Li4P2Pb in R-3m, rhombohedral by DFT (LDA) → D(E) averaged from about 0.2 eV below to about 0.2 eV above E_F 0.326 states/eV per atom
X1-YSO, at T = 600 K by DFT-r2SCAN → lattice thermal conductivity 1.8 W/(m K), phonon thermal conductivity of the isotopically pure crystal 1.8 W/(m K), κ_lat (grain size 100 nm) 1.7 W/(m K), lattice thermal diffusivity α_L 0.60 mm²/s, constant-volume heat capacity 2.99 MJ/(m³ K), heat-capacity-weighted anharmonic phonon linewidth as a percentage of frequency 5.3
C12H16CaK2N12O16 in C2/m, O vacancy by DFT-HSE06 (remark: further charges may be stable) → (+1/+2) defect level above the top of the valence band 1.21 eV, (+1/+2) defect level below the bottom of the conduction band 4.99 eV, (0/+1) defect level above the top of the valence band 1.37 eV, (0/+1) defect level below the bottom of the conduction band 4.83 eV, (-1/0) defect level above the top of the valence band 5.89 eV, (-1/0) defect level below the bottom of the conduction band 0.31 eV
LiNa3O4Sr2 in Cm, monoclinic, +2% biaxial strain parallel to (100) by RS-DDH → computed lowest direct bandgap 5.616 eV
Cr5Ir in P4/mmm by DFT-r2SCAN → free-carrier plasma energy without interband screening 2.65 eV, unscreened plasma energy (minimum over polarisation directions) 2.18 eV, ħω of the lowest plasmon 20.51 eV, solar-weighted absorptance of an optically thick sample 44 %, daylight transmittance of a 10 nm film 13 %, energy width ΔE of the hyperbolic window 0.00 eV
CrFeRuGa in Imm2 by DFT-r2SCAN → n(Cr 3d) per atom summed over filled states 5.0, occupied Cr 3d band center relative to the Fermi level -2.21 eV, n(Fe 3d) per atom summed over filled states 6.6, occupied Fe 3d band center relative to the Fermi level -3.19 eV, n(Ru 4d) per atom summed over filled states 7.4, occupied Ru 4d band center relative to the Fermi level -2.65 eV
Ga10Nd3Ni in Pmmm, orthorhombic by DFT-r2SCAN → optical reflectivity R at 450 nm 52 %, optical reflectivity R at 550 nm 56 %, optical reflectivity R at 633 nm 57 %, optical reflectivity R at 650 nm 56 %
Ca2MoNbO6 in C2/m, monoclinic by r2SCAN+U (remark: without LO-TO splitting) → maximum zone-center phonon frequency (no LO-TO splitting) 792 1/cm
C13H11N3O3 in Pc, monoclinic by r2SCAN+rVV10 → energy spacing of the two uppermost valence bands 0.00 eV
Ag2MgSiTe4 in I-4, tetragonal, temperature: 900, bands: hse06, carriers: holes, doping: 19 by strained cells' levels (r2SCAN, without spin-orbit coupling) → deformation potential E_def of the valence band 1.5 eV
CCa4N4 in Pnma, orthorhombic by DFT-r2SCAN → band-gap shift per unit pressure 17.7 meV/GPa, computed V(dE_g/dV) -1.23 eV, computed derivative of the smallest direct gap with respect to ln V -1.11 eV, bulk modulus of elasticity 69.4 GPa
AlGeTe3 in P-31m, trigonal, at T = 600 K by r2SCAN+rVV10 → 3rd-order/2nd-order force ratio in percent for thermal displacements with classical statistics 26, percent of heat-carrying phonon scattering due to four-phonon processes 10, percentage contribution of tunneling to thermal conductivity 9
Co2Ga4Rh in I4/mmm, tetragonal by DFT-r2SCAN → n(Ga 4p) per atom summed over filled states 2.2, occupied Ga 4p band center relative to the Fermi level -4.42 eV
fcc Pd (100) on orthorhombic InVO4 (010), coincidence cell 2 by r2SCAN+rVV10 → shortest interatomic distance across the interface 2.06 Å, interface dipole barrier -1.74 eV
Cl12NiRb4Sb in Cmmm, orthorhombic by r2SCAN+U+rVV10 → energy above the hull (EAH) 13 meV atom⁻¹, mass per unit volume 3.27 g/cm3, formation energy per atom including spin-orbit coupling -1.496 eV per atom
Cl3H4NPb in R3, rhombohedral by r2SCAN+SOC → spin-orbit-induced spin splitting in the valence band 0.00 meV, spin-splitting coefficient α_VB 0.07 eV Å, spin-splitting energy ΔE (CB) 890 meV, CB spin-splitting coefficient α 2.8 eV Å
Cu2RhSc4Zn in R-3m, rhombohedral by DFT-r2SCAN → CIE L* 71, redness (a*) 2, CIELAB b* 7, metric chroma C*_ab 7
half-Heusler ZrNiSn in F-43m, at 300 K by DFT-r2SCAN → 3rd-order/2nd-order force ratio in percent for thermal displacements with classical statistics 12, percent of heat-carrying phonon scattering due to four-phonon processes 4, percentage contribution of tunneling to thermal conductivity 1
ordered In0.75Al0.25As in P-43m, cubic by r2SCAN and r2SCAN+rVV10 → max. EO coefficient r_ij 2.75 pm/V, maximum electro-optic figure of merit n³r 99.8 pm/V, largest n³r divided by the dielectric constant along the field 7.34 pm/V, refractive index n 3.31
GdB6 (gadolinium hexaboride) in Pm-3m, cubic, Gd-155 Moessbauer spectrometry by DFT-r2SCAN → Gd isomer shift relative to the SmPd3 source 0.93 mm/s, Mössbauer quadrupole coupling of gadolinium 0.10 mm/s
Fe2AlSb in P21 by r2SCAN+rVV10 → magnetization M 0.00 Bohr magnetons per atom
Co3Ni8(3 1 -2) in C2/m, monoclinic by DFT-r2SCAN → work function Φ 4.95 eV
Ca2Li3S6U in C2/m, monoclinic by r2SCAN shifted to the HSE06 gap → long-wavelength refractive index 2.22, electronic contribution to the dielectric constant 4.92, refractive index n (λ = 589 nm) 2.32, Δn (long-wavelength limit) 0.032, birefringence at 589 nm 0.035, ν_d 15
GeIn2NiO6 in R3, rhombohedral by DFT-HSE06 → computed electronic band gap 3.24 eV
Cl9LiRb3V2 in C2/m, monoclinic by DFT-HSE06 → computed electronic band gap 0.51 eV
Mn4RuTa in F-43m, cubic, +2% biaxial strain parallel to (111) by DFT-HSE06 → lowest q = 0 optical phonon frequency ν_opt (minus sign if imaginary) 143.4 1/cm
NbNi2Sn in Fm-3m, cubic by DFT-r2SCAN → mass per unit volume 9.40 g/cm3, formation energy ΔE_cp relative to the most competing phases 88 meV atom⁻¹, cohesive energy per atom 4.95 eV per atom, DOS at the Fermi level 0.51 per eV per atom [measured: density = 9.34 g/cm³ (AlCu2Mn type, powder, X-ray density)]
B4Na3O12Y3 in P63mc, hexagonal by DFT-r2SCAN → energy above the hull (EAH) 12 meV atom⁻¹, cohesive energy per atom 6.38 eV per atom, mass per unit volume 3.16 g/cm3
CrOs3 in P63/mmc, (20-21) surface by DFT-r2SCAN → work function Φ 5.01 eV
a-GeSbTe (atomic ratio Ge:Sb:Te = 8:9:83) by r2SCAN+rVV10 (remark: a learned potential made the glass; this method failed its lab check; its conductivities tend to be low) → thermal conductivity at 600 K from Allen-Feldman theory 0.144 W/(m K)
Li3FeAl2O6 in C2/m by r2SCAN+U → ΔH_f -2.65 eV per atom
Cl4KU in C2/c, monoclinic by r2SCAN+U → ΔH_f -2.21 eV per atom